First-principles data

tetragonal MnGa2 (P4/mmm)
functional: DFT (r2SCAN)
unit-cell volume: 49.02 Å³
number of formula units Z: 1